Computed values

| compound | space group | functional | result |
|---|---|---|---|
| aluminum antimonide | - | PBEsol+D3 | conventional cell volume 233.6 Å³; number of atoms in the cell 8 |
| ZrW2TiC4 | C2/m | r2SCAN | conventional cell volume 174.8 Å³; number of formula units Z 2 |
| V3WGe8 | Immm | PET-OMat-S (machine-learned potential) | conventional cell volume (24 atoms) 361.6 Å³ |
| RbCoFeF6 | P-1 | r2SCAN+U | conventional cell volume (18 atoms) 280.6 Å³; volume per atom 15.59 Å³ |
| Cs2CdHgCl6 | Fm-3m | PBE | conventional cell volume 1237 Å³; number of formula units Z 4; volume per atom 30.93 Å³ |
| AgSb3 | Pm-3m | PBE | conventional cell volume 102.2 Å³; number of atoms in the cell 4; volume per atom 25.55 Å³ |
| La2Mg5Ag3 | Cmc21 | r2SCAN+rVV10 | conventional cell volume 949.6 Å³; number of atoms in the cell 40 |
| La3Tl | Pm-3m | HSE06 | conventional cell volume (4 atoms) 132.2 Å³ |
| B3 zinc oxide | - | PBE | conventional cell volume 98.64 Å³; number of formula units Z 4 |
| MgCoNi | Imma | r2SCAN | conventional cell volume 158.2 Å³; number of atoms in the cell 12 |
| WMo3 | Fm-3m | r2SCAN | conventional cell volume 251.4 Å³; number of atoms in the cell 16 |
| AgCuZnGeTe4 | I-4 | PET-MAD-S 1.6 (machine-learned potential) | conventional cell volume (Z = 2) 463.1 Å³ |